Simulation summary

SrLa₅F₁₇ (P1, #1) | r²SCAN (remark: signs depend on the cell's orientation) | d22 (SHG): 0.01 pm/V | d14 (SHG): 0.01 pm/V | d11 (SHG): 0.01 pm/V | d16 (SHG): 0.00 pm/V
GeI₂ (germanium(II) iodide) (P6₃mc, #186) | r²SCAN (remark: signs depend on the cell's orientation) | d33 (SHG): -4.81 pm/V | d31 (SHG): -2.05 pm/V
Ag₅(BF₄)F₄ (I4̄, #82) | r²SCAN (remark: signs depend on the cell's orientation) | d14 (SHG): 2.03 pm/V | d31 (SHG): -1.37 pm/V
Cu₂BeGeS₄ (I4̄2m, #121) | r²SCAN (remark: signs depend on the cell's orientation) | d14 (SHG): 18.1 pm/V
Sr₂Ta₂O₇ (strontium pyrotantalate) (Cmc2₁, #36) | r²SCAN (remark: signs depend on the cell's orientation) | d33 (SHG): 0.96 pm/V | d31 (SHG): 0.45 pm/V | d32 (SHG): 0.24 pm/V
BaZnO₂ (barium zinc oxide) (P3₁21, #152) | r²SCAN (remark: signs depend on the cell's orientation) | d11 (SHG): 4.69 pm/V
Nb₃Sb(PO₄)₆ (R3, #146) | r²SCAN (remark: signs depend on the cell's orientation) | d22 (SHG): -4.84 pm/V | d33 (SHG): 4.02 pm/V | d31 (SHG): -2.11 pm/V | d11 (SHG): 0.76 pm/V
ZnIn₂Se₄ (zinc indium selenide) (P4̄2m, #111) | r²SCAN (remark: signs depend on the cell's orientation) | d14 (SHG): 40.8 pm/V
Ag2CuAsO4 (P1) | r²SCAN (remark: signs depend on the cell's orientation) | d11 (SHG): -254 pm/V | d13 (SHG): -150 pm/V | d22 (SHG): 138 pm/V | d12 (SHG): -102 pm/V | d32 (SHG): 69.9 pm/V | d33 (SHG): 52.1 pm/V
ZnN₂H₄Te (P2₁, #4) | r²SCAN (remark: signs depend on the cell's orientation) | d16 (SHG): -6.95 pm/V | d22 (SHG): 5.99 pm/V | d23 (SHG): -1.19 pm/V | d14 (SHG): -0.25 pm/V
SrCu₂GeS₄ (P3₂21, #154) | r²SCAN (remark: signs depend on the cell's orientation) | d11 (SHG): -3.04 pm/V